| Formula | Symmetry | Case | Method | Remark | Result | experimental value |
|---|---|---|---|---|---|---|
| MnNbOF₅·4H₂O | P2₁ | - | r2SCAN+U+rVV10 | - | E_above_hull 0.0 meV/atom; mass per unit volume 2.77 g cm⁻³ | MnNbOF5(H2O)4 (orthorhombic): density 2.91 g/cm³ (powder, X-ray density) |
| AgAuSe2 | P21/c | - | r²SCAN | - | Fermi-level DOS projected onto Ag 4d orbitals (per eV per Ag atom) 0.079; Fermi-level DOS projected onto Au 5d orbitals (per eV per Au atom) 0.14; Fermi-level DOS projected onto Se 4p orbitals (per eV per Se atom) 0.31 | - |
| K₂Co₃(P₂O₇)₂·2H₂O | P2₁/c | - | r2SCAN+U shifted to the HSE06 gap | - | refractive index n (λ → ∞) 1.61; optical dielectric constant 2.59; index of refraction n for 589 nm light 1.62; static electronic birefringence 0.011; birefringence (λ = 589 nm) 0.011; Abbe's number 68 | - |
| wurtzite zinc monoxide | P6₃mc | V_Zn-Cu_Zn associate | HSE | - | E_b for Fermi energy at the valence band edge (energy released on pairing) 0.19 eV; E_b for Fermi energy at mid-gap (energy released on pairing) 0.27 eV; E_b for Fermi energy at the conduction band edge (energy released on pairing) 0.27 eV; E_b for neutral pair from neutral constituents (energy released on pairing) 0.35 eV | - |
| K₃MoF₇ | Cm | - | HSE | - | max. abs. magnetic moment per Mo atom (within atomic spheres) 1.17 Bohr magnetons | - |
| Ag₃BiO₃ | I4₁ | point defect F_O, 8b (0.04, 0.28, 0.65), μ_i set by the competing phases the host would decompose into | r2SCAN with HSE06 band edges | further charges may be stable | formation energy ΔE_f with the Fermi level at the center of the bandgap 1.16 eV | - |
| Rb₂CoSe₂ | Ibam | - | r2SCAN+rVV10 and HSE06 | - | band center of the strongest IR absorption 210 cm-1; band strength A of the most intense IR absorption 231 km/mol; total infrared intensity 498 km/mol; highest longitudinal-optic (LO) polar mode frequency 247 cm-1 | - |
| Ta₂MnRh | P4/mmm | - | r²SCAN | - | T_C 1050 K; mean-field critical temperature 1360 K; Weiss constant θ 1360 K; magnon bandwidth W 345 meV | - |
| Mn₄Fe₄Ni | I4/mmm | - | MEAM (force field) | - | C44 96.34 GPa; ν_H 0.326 | - |
| NiAs-type palladium monotelluride | - | at T = 300 K | r²SCAN | - | cubic anharmonic force as a percentage of the harmonic force at classical thermal displacements 27; percent 4-phonon contribution to τ⁻¹ of heat-carrying phonons 13; 100 × κ_C/(κ_P + κ_C) 9 | - |
| Ba8Sb4H2O | I4/mmm | - | r²SCAN | - | bulk modulus K 35 GPa | - |
| Sc(0001) contact to monolayer GaSe | - | - | r2SCAN+rVV10 | the sheet didn't stay whole | unrelaxed interfacial cleavage energy 4.68 J m⁻²; sheet-to-surface distance 1.98 Å; contact work function 3.69 eV; vacuum-level shift ΔE_vac upon sheet adsorption 1.18 eV | - |
| CaAgGa | P-6m2 | - | r²SCAN | - | number of 4d electrons per silver atom in filled states 9.8; DOS-weighted average of E − E_F over occupied Ag 4d states -5.02 eV; number of 4s electrons per gallium atom in filled states 1.6; DOS-weighted average of E − E_F over occupied Ga 4s states -6.02 eV; number of 4p electrons per gallium atom in filled states 2.9; DOS-weighted average of E − E_F over occupied Ga 4p states -1.69 eV | - |
| MnCo₂Zn₄ | R-3m | same cell size and shape as MnCo₂Al₄ | GGA-PBEsol | doubtful: the cells may differ in a second way, such as a distortion that only some of them made, so their differences needn't come from the stated change | lowest optical phonon frequency at Γ (imaginary shown as negative) 94.62 cm-1 | - |
| CuCoF4 | I4/mcm | - | r2SCAN+U | - | E_above_hull 45 meV/atom; mass per unit volume 5.21 g cm⁻³ | - |
| C₁₄H₁₂N₂S₄ | P2₁/c | - | r2SCAN+rVV10 shifted to the HSE06 gap | - | direct optical absorption onset E_onset at 1 μm⁻¹ 4.14 eV; theoretical absorption onset relative to the band gap 0.00 eV; direct optical absorption onset E_onset at 10 μm⁻¹ 4.18 eV; optical absorption coefficient for vertical transitions at a wavelength of 589 nm 0.00 per μm; ideal solar cell efficiency for a 0.5 μm thick absorber with direct absorption only 0.0 % | - |
| BaLaFeTiO₆ | F-43m | - | HSE | - | theoretical E_g 3.35 eV | - |
| Au(110)/Sr₂Ta₂O₇(010) | - | - | r2SCAN+rVV10 | - | shortest nearest-neighbor distance across the interface 2.53 Å; interface dipole (ID) 0.575 eV | - |
| Ru2Br3Cl3 | Pm | - | r²SCAN | - | mean Ru spin magnetic moment including the spin polarization it induces 0.31 Bohr magnetons | - |
| Sc₂Rh₄ZnIn | R-3m | - | r²SCAN | metallic, and in good metals electrons carry most of the heat | ratio of bulk to shear moduli (K/G) 2.29; longitudinal sound velocity v_L 5.38 km/s; v_t 2.83 km/s; mean sound velocity v_m 3.16 km/s; θ_D 377 K; minimum lattice thermal conductivity 0.98 W m⁻¹ K⁻¹ | - |
| ordered Mg₀.₅Cd₀.₅Te | Cm | - | r2SCAN+rVV10 and r2SCAN | - | elastic tensor component C46 4.2 GPa | - |
| Yb₂O₂Te | P-3m1 | at 3 GPa | r2SCAN-L | - | atomic volume 17.4 Å³ per atom | - |
| Ca₂Rh₃NiGa₄ | P-4m2 | point defect Rh_Ga⁰ (site 3 of 3), 30-atom cell, chemical potentials of the pure elements | r²SCAN | - | formation enthalpy 1.90 eV | - |
| Rb₂NaScAt₆ | Fm-3m | - | HSE | - | theoretical smallest direct band-gap energy E_g,dir 2.91 eV; theoretical band-gap energy (incl. SOC) 2.38 eV; theoretical lowest direct bandgap including spin-orbit interaction 2.38 eV | - |